Q: What does r2SCAN meta-GGA give for Ta4Zn3 in P6/mmm?
A: The shear modulus of elasticity is 121 GPa and the E-modulus is 298 GPa.